DFT results

formula	space group	functional	remark	result
Ba2Sb3	Immm, #71	r2SCAN+rVV10	-	states at the Fermi level 0.41 per eV per atom
Cu3Si	Pmmn, #59	r2SCAN	-	phonon energy below which half of the resistivity at 77 K lies 14 meV
LaO6Sn2Ta	Fm-3m, #225	HSE06	doubtful	extinction coefficient at 589 nm 0.002
Cl5CuK2Tl	P4/mmm, #123	r2SCAN+rVV10	-	nearest neighbours (Cu–Cl) 2.33 Å; nearest neighbours (Tl–Cl) 2.97 Å; nearest neighbours (K–Cl) 3.20 Å